Computed values

formula  symmetry  method  result
zincblende ZnTe  -  DFT-PBEsol  unit cell volume (Z = 4) 223.6 Å³
Mg3La2Cu  Pmm2  HSE03  unit-cell volume 159.6 Å³; number of formula units Z 1